{"compound": "ZrTiInN", "space_group": "P-3m1", "method": "r2SCAN", "remark": "metallic, and in good metals electrons carry most of the heat", "Debye mean of the sound speeds [km/s]": 4.07, "highest sound speed in any direction [km/s]": 6.36, "lowest sound speed in any direction [km/s]": 3.50, "acoustic impedance of a polycrystal [MRayl]": 43.3, "least lattice thermal conductivity at 300 K by Cahill's model [W/(m K)]": 1.02}
{"compound": "SmN", "space_group": "Fm-3m", "method": "r2SCAN", "Debye mean of the sound speeds [km/s]": 4.05, "highest sound speed in any direction [km/s]": 6.14, "lowest sound speed in any direction [km/s]": 3.59, "acoustic impedance of a polycrystal [MRayl]": 51.1, "least lattice thermal conductivity at 300 K by Cahill's model [W/(m K)]": 1.01}